r2SCAN+rVV10 run on C22H32Cl2Cu2N6O10 (P-1) finished: electrons per atom (filled shells, C 2p) = 2.8, band centre from the valence band top (filled shells, C 2p) = -5.61 eV, electrons per atom (filled shells, O 2p) = 4.7, band centre from the valence band top (filled shells, O 2p) = -4.35 eV, electrons per atom (filled shells, Cl 3p) = 1.4, band centre from the valence band top (filled shells, Cl 3p) = -8.96 eV
DFT (r2SCAN) run on LiAgV2O4F4 (P2/c) finished: electrons per atom (filled shells, F 2p) = 5.6, band centre from the valence band top (filled shells, F 2p) = -3.90 eV